DFT results

wurtzite InN [P63mc], at 6 GPa by PET-OMAD-S (machine-learned potential) → entropy at 298.15 K 45.76 J/(mol K) [experiment: InN (hexagonal, P63mc) at ambient pressure: standard entropy = 43.5 J/(mol K) (298 K)]